We ran r²SCAN with HSE06 band edges on interstitial La in La6WO12 (R-3) (remark: further charges may be stable) and found that its unpaired-spin count for q = +3 is 0.00, its unpaired-spin count for q = +2 is 1 and its unpaired-spin count for q = 0 is 1.